Simulation summary

When Ba2Ag5GaAl4 (Amm2) is calculated with DFT (r2SCAN), the stiffness coefficient c11 is 117 GPa, the stiffness coefficient c12 is 32.6 GPa, the stiffness coefficient c13 is 44.4 GPa, the stiffness coefficient c22 is 95.2 GPa, the stiffness coefficient c23 is 44.4 GPa and the stiffness coefficient c33 is 94.9 GPa. When Sr2LaTaO6 (C2/m) is calculated with DFT (r2SCAN), the stiffness coefficient c44 is 70.8 GPa, the stiffness coefficient c55 is 64.8 GPa, the stiffness coefficient c66 is 19.7 GPa, the stiffness coefficient c15 is 6.1 GPa, the stiffness coefficient c25 is -11.2 GPa and the stiffness coefficient c35 is -22.4 GPa. We ran r2SCAN+rVV10 on Ca2Ga2O2Se3 (P-3m1) and found that its stiffness coefficient c11 is 112 GPa, its stiffness coefficient c12 is 31.2 GPa, its stiffness coefficient c13 is 17.5 GPa, its stiffness coefficient c33 is 52.9 GPa, its stiffness coefficient c44 is 14.7 GPa and its stiffness coefficient c14 is -2.1 GPa. We ran DFT (r2SCAN) on Li2(UO2)3(P2O7)2 (P-1) and found that its stiffness coefficient c24 is 3.5 GPa, its stiffness coefficient c25 is -3.2 GPa, its stiffness coefficient c26 is -11.1 GPa, its stiffness coefficient c34 is -3.4 GPa, its stiffness coefficient c35 is -12.4 GPa and its stiffness coefficient c36 is 9.4 GPa.